## Au2Zn4Zr3 [C2/m, no. 12]
r2SCAN results
remark: metallic, and in good metals electrons carry most of the heat
bulk over shear modulus: 2.33
longitudinal sound speed: 4.41 km/s
transverse sound speed: 2.30 km/s
mean sound speed: 2.58 km/s
Debye temperature: 296 K
minimum lattice thermal conductivity: 0.75 W/(m K)

## Ca2PdRh3Sn4 [P-4m2, no. 115]
r2SCAN results
mean Bader charge (Ca): 1.46 e
mean Bader charge (Rh): -1.06 e
mean Bader charge (Pd): -0.73 e
mean Bader charge (Sn): 0.25 e

## BaMgSnSb2 [Cmc21]
r2SCAN+rVV10 results
formation energy: -0.7 eV per atom

## ClDyH2O2 [P2_1/m, no. 11]
r2SCAN+rVV10 results
electron density of states mass: 0.98 m_e
effective density of conduction states at 300 K: 2.4e+19 per cm³
distance to the next conduction band: 0.82 eV

## AsLiMnO4 [Pnma, no. 62]
r2SCAN+U results
formation energy: -2.0 eV per atom

## Ag2F8Zn3 [C2/m, no. 12]
r2SCAN results
electronic permittivity by r2SCAN: 2.58

## monoclinic HfO2, S_O–W_Hf complex
HSE06 results
remark: S_O–W_Hf(+8) may not be converged; the host may rearrange around S_O–W_Hf(+8); a level of S_O–W_Hf may be missing; shallow levels aren't counted
highest stable charge: 8 e

## CsO6RhTe [P312, no. 149]
r2SCAN results
Curie Weiss temperature: -18 K